Calculated properties

With r2SCAN, we obtain for the (511) surface of Mn3Pd7 [Cmmm] (remark: on (511), S next to Mn and Pd, H to Pd) an energy of H2S's fragments side by side in r2SCAN of -1.51 eV.